DFT (r2SCAN) predicts that CaPt4Si12 [Im-3, No. 204] has an ε_2 at 3 eV excluding the intraband (Drude) term of 13 and an ε_2 at 5 eV excluding the intraband (Drude) term of 8.6. DFT (r2SCAN) predicts that Al5Ta3 [Cmmm, No. 65] has an ε_2 at 3 eV excluding the intraband (Drude) term of 17 and an ε_2 at 5 eV excluding the intraband (Drude) term of 11. DFT (r2SCAN) predicts that CeSi2 [I41/amd, No. 141] has an ε_2 at 3 eV excluding the intraband (Drude) term of 15 and an ε_2 at 5 eV excluding the intraband (Drude) term of 10. DFT (r2SCAN) gives As3PdPt4Sr2 [P-4m2, No. 115] an ε_2 at 3 eV excluding the intraband (Drude) term of 9.4 and an ε_2 at 5 eV excluding the intraband (Drude) term of 5.9. DFT (r2SCAN) gives Al5Ti3 [Cmmm, No. 65] an ε_2 at 3 eV excluding the intraband (Drude) term of 15 and an ε_2 at 5 eV excluding the intraband (Drude) term of 12. DFT (r2SCAN) predicts that CaY3S4 [I4/mmm] has an ε_2 at 3 eV excluding the intraband (Drude) term of 0.74 and an ε_2 at 5 eV excluding the intraband (Drude) term of 3.5. DFT (r2SCAN) gives HgOSc3 [Pm-3m, No. 221] an ε_2 at 3 eV excluding the intraband (Drude) term of 6.2 and an ε_2 at 5 eV excluding the intraband (Drude) term of 15. DFT (r2SCAN) predicts that YMgAl4 [P-3m1] has an ε_2 at 0.5 eV excluding the intraband (Drude) term of 93, an ε_2 at 0.75 eV excluding the intraband (Drude) term of 92, an ε_2 at 1 eV excluding the intraband (Drude) term of 66, an ε_2 at 1.25 eV excluding the intraband (Drude) term of 47, an ε_2 at 1.5 eV excluding the intraband (Drude) term of 40 and an ε_2 at 2 eV excluding the intraband (Drude) term of 32. DFT (r2SCAN) predicts that YCu2Al4 [Pnma] has an ε_2 at 0.5 eV excluding the intraband (Drude) term of 59, an ε_2 at 0.75 eV excluding the intraband (Drude) term of 51, an ε_2 at 1 eV excluding the intraband (Drude) term of 32, an ε_2 at 1.25 eV excluding the intraband (Drude) term of 27, an ε_2 at 1.5 eV excluding the intraband (Drude) term of 25 and an ε_2 at 2 eV excluding the intraband (Drude) term of 28. DFT (r2SCAN) predicts that Y3Mg3PdCuGa [P-6] has an ε_2 at 3 eV excluding the intraband (Drude) term of 8.2 and an ε_2 at 5 eV excluding the intraband (Drude) term of 6.8. DFT (r2SCAN) predicts that Sc5GeS5 [C2/m] has an ε_2 at 0.5 eV excluding the intraband (Drude) term of 4.2, an ε_2 at 0.75 eV excluding the intraband (Drude) term of 3.3, an ε_2 at 1 eV excluding the intraband (Drude) term of 3.0, an ε_2 at 1.25 eV excluding the intraband (Drude) term of 2.9, an ε_2 at 1.5 eV excluding the intraband (Drude) term of 6.1 and an ε_2 at 2 eV excluding the intraband (Drude) term of 6.8. DFT (r2SCAN) predicts that C2GeSbTi4 [P-6m2, No. 187] has an ε_2 at 3 eV excluding the intraband (Drude) term of 12 and an ε_2 at 5 eV excluding the intraband (Drude) term of 12. DFT (r2SCAN) gives Al2BaGa2Sr [P4mm, No. 99] an ε_2 at 3 eV excluding the intraband (Drude) term of 16 and an ε_2 at 5 eV excluding the intraband (Drude) term of 4.7. DFT (r2SCAN) gives Zr2VZn [P4/mmm] an ε_2 at 3 eV excluding the intraband (Drude) term of 18 and an ε_2 at 5 eV excluding the intraband (Drude) term of 8.8. DFT (r2SCAN) predicts that AuMg2Ni [P4/mmm, No. 123] has an ε_2 at 0.5 eV excluding the intraband (Drude) term of 107, an ε_2 at 0.75 eV excluding the intraband (Drude) term of 44, an ε_2 at 1 eV excluding the intraband (Drude) term of 28, an ε_2 at 1.25 eV excluding the intraband (Drude) term of 21, an ε_2 at 1.5 eV excluding the intraband (Drude) term of 18 and an ε_2 at 2 eV excluding the intraband (Drude) term of 16. DFT (r2SCAN) predicts that AgAlGa14 [P4/mmm, No. 123] has an ε_2 at 0.5 eV excluding the intraband (Drude) term of 273, an ε_2 at 0.75 eV excluding the intraband (Drude) term of 132, an ε_2 at 1 eV excluding the intraband (Drude) term of 87, an ε_2 at 1.25 eV excluding the intraband (Drude) term of 71, an ε_2 at 1.5 eV excluding the intraband (Drude) term of 45 and an ε_2 at 2 eV excluding the intraband (Drude) term of 18. DFT (r2SCAN) gives B2Nb2W [P4/mbm, No. 127] an ε_2 at 0.5 eV excluding the intraband (Drude) term of 64, an ε_2 at 0.75 eV excluding the intraband (Drude) term of 50, an ε_2 at 1 eV excluding the intraband (Drude) term of 41, an ε_2 at 1.25 eV excluding the intraband (Drude) term of 37, an ε_2 at 1.5 eV excluding the intraband (Drude) term of 31 and an ε_2 at 2 eV excluding the intraband (Drude) term of 24. DFT (r2SCAN) predicts that Hf4ZnZr [P4/mmm, No. 123] has an ε_2 at 3 eV excluding the intraband (Drude) term of 13 and an ε_2 at 5 eV excluding the intraband (Drude) term of 7.9. DFT (r2SCAN) predicts that PdPtTi2 [P4/mmm, No. 123] has an ε_2 at 0.5 eV excluding the intraband (Drude) term of 50, an ε_2 at 0.75 eV excluding the intraband (Drude) term of 40, an ε_2 at 1 eV excluding the intraband (Drude) term of 43, an ε_2 at 1.25 eV excluding the intraband (Drude) term of 36, an ε_2 at 1.5 eV excluding the intraband (Drude) term of 31 and an ε_2 at 2 eV excluding the intraband (Drude) term of 17. DFT (r2SCAN) gives LaVB4 [P6/mmm] an ε_2 at 0.5 eV excluding the intraband (Drude) term of 37, an ε_2 at 0.75 eV excluding the intraband (Drude) term of 40, an ε_2 at 1 eV excluding the intraband (Drude) term of 41, an ε_2 at 1.25 eV excluding the intraband (Drude) term of 36, an ε_2 at 1.5 eV excluding the intraband (Drude) term of 32 and an ε_2 at 2 eV excluding the intraband (Drude) term of 35. DFT (r2SCAN) gives Sr2Pt4Sn3As [P-4m2] an ε_2 at 3 eV excluding the intraband (Drude) term of 6.2 and an ε_2 at 5 eV excluding the intraband (Drude) term of 7.3. DFT (r2SCAN) gives GeMg3Ni2 [Fd-3m, No. 227] an ε_2 at 0.5 eV excluding the intraband (Drude) term of 19, an ε_2 at 0.75 eV excluding the intraband (Drude) term of 38, an ε_2 at 1 eV excluding the intraband (Drude) term of 38, an ε_2 at 1.25 eV excluding the intraband (Drude) term of 36, an ε_2 at 1.5 eV excluding the intraband (Drude) term of 36 and an ε_2 at 2 eV excluding the intraband (Drude) term of 21. DFT (r2SCAN) predicts that GePS2Y4 [P2/m, No. 10] has an ε_2 at 3 eV excluding the intraband (Drude) term of 7.5 and an ε_2 at 5 eV excluding the intraband (Drude) term of 6.8. DFT (r2SCAN) predicts that Fe5Rh3 [Cmmm, No. 65] has an ε_2 at 0.5 eV excluding the intraband (Drude) term of 39, an ε_2 at 0.75 eV excluding the intraband (Drude) term of 58, an ε_2 at 1 eV excluding the intraband (Drude) term of 40, an ε_2 at 1.25 eV excluding the intraband (Drude) term of 29, an ε_2 at 1.5 eV excluding the intraband (Drude) term of 25 and an ε_2 at 2 eV excluding the intraband (Drude) term of 24. DFT (r2SCAN) gives AgGe2Mg2 [P4/mbm, No. 127] an ε_2 at 0.5 eV excluding the intraband (Drude) term of 11, an ε_2 at 0.75 eV excluding the intraband (Drude) term of 9.3, an ε_2 at 1 eV excluding the intraband (Drude) term of 17, an ε_2 at 1.25 eV excluding the intraband (Drude) term of 23, an ε_2 at 1.5 eV excluding the intraband (Drude) term of 20 and an ε_2 at 2 eV excluding the intraband (Drude) term of 26. r2SCAN+rVV10 gives CaIrSiSr [R3m, No. 160] an ε_2 at 0.5 eV excluding the intraband (Drude) term of 49, an ε_2 at 0.75 eV excluding the intraband (Drude) term of 22, an ε_2 at 1 eV excluding the intraband (Drude) term of 9.9, an ε_2 at 1.25 eV excluding the intraband (Drude) term of 7.0, an ε_2 at 1.5 eV excluding the intraband (Drude) term of 6.8 and an ε_2 at 2 eV excluding the intraband (Drude) term of 8.6. DFT (r2SCAN) predicts that InSnZr6 [P-6m2, No. 187] has an ε_2 at 0.5 eV excluding the intraband (Drude) term of 85, an ε_2 at 0.75 eV excluding the intraband (Drude) term of 60, an ε_2 at 1 eV excluding the intraband (Drude) term of 52, an ε_2 at 1.25 eV excluding the intraband (Drude) term of 40, an ε_2 at 1.5 eV excluding the intraband (Drude) term of 27 and an ε_2 at 2 eV excluding the intraband (Drude) term of 20. DFT (r2SCAN) gives Au4Ba3Sr2 [C2/m, No. 12] an ε_2 at 0.5 eV excluding the intraband (Drude) term of 41, an ε_2 at 0.75 eV excluding the intraband (Drude) term of 28, an ε_2 at 1 eV excluding the intraband (Drude) term of 28, an ε_2 at 1.25 eV excluding the intraband (Drude) term of 24, an ε_2 at 1.5 eV excluding the intraband (Drude) term of 17 and an ε_2 at 2 eV excluding the intraband (Drude) term of 7.4. DFT (r2SCAN) predicts that Rh4TaTi3 [Pmma, No. 51] has an ε_2 at 0.5 eV excluding the intraband (Drude) term of 87, an ε_2 at 0.75 eV excluding the intraband (Drude) term of 65, an ε_2 at 1 eV excluding the intraband (Drude) term of 43, an ε_2 at 1.25 eV excluding the intraband (Drude) term of 28, an ε_2 at 1.5 eV excluding the intraband (Drude) term of 26 and an ε_2 at 2 eV excluding the intraband (Drude) term of 22. DFT (r2SCAN) predicts that Al4GaMo [Cmc21, No. 36] has an ε_2 at 3 eV excluding the intraband (Drude) term of 28 and an ε_2 at 5 eV excluding the intraband (Drude) term of 13. DFT (r2SCAN) gives Al2LaPt2 [P4/nmm, No. 129] an ε_2 at 3 eV excluding the intraband (Drude) term of 6.3 and an ε_2 at 5 eV excluding the intraband (Drude) term of 8.1. DFT (r2SCAN) predicts that Ag2Pt3 [R-3m, No. 166] has an ε_2 at 3 eV excluding the intraband (Drude) term of 11 and an ε_2 at 5 eV excluding the intraband (Drude) term of 5.2.